Simulation summary

| crystal | symmetry | system | theory | result |
|---|---|---|---|---|
| ZnMg₂Ca₂ | R-3m | - | r²SCAN | λ at the reflectance dip 500 nm; reflectance at the dip minimum 66 % |
| CrWMo₇ | Fmm2 | - | PET-OMat-S (machine-learned potential) | formation energy per atom 0.0 eV per atom |
| Zn₄CaSr | Imm2 | - | r²SCAN | Fermi-level DOS projected onto Sr 4d orbitals (per eV per Sr atom) 0.80; Fermi-level DOS projected onto Ca 3d orbitals (per eV per Ca atom) 0.56; Fermi-level DOS projected onto Zn 3d orbitals (per eV per Zn atom) 0.005 |
| ecandrewsite (TiZnO₃) | - | (10-11) slab, d_slab = 8.4 Å | r²SCAN | surface energy 1.3 J m-2 |
| Pd₆NiMg₅ | Immm | - | r²SCAN | ρλ figure of merit along the worst transport axis 22.6 ×10⁻¹⁶ Ω m²; charge-current spin polarization Pj 42 % |
| Sr₃O₂F | Cmcm | - | r²SCAN | mean atoms-in-molecules (AIM) charge on Sr 1.35 e; mean atoms-in-molecules (AIM) charge on O -1.57 e; mean atoms-in-molecules (AIM) charge on F -0.91 e |
| Zn₄Au₂Mg | R-3m | - | r²SCAN | plasma frequency 7.72 eV; rms band velocity at the Fermi level 12.1 ×10⁵ m/s; product of electrical resistivity ρ and carrier mean free path λ 10.5 ×10⁻¹⁶ Ω m²; ħω_p,min 5.87 eV; highest plasma frequency ωp in any direction 8.49 eV; resistivity × MFP along the best axis 9.03 ×10⁻¹⁶ Ω m² |
| CsEuBr3 | Pnma | - | r²SCAN+rVV10 and HSE06 | low-frequency dielectric constant 7 |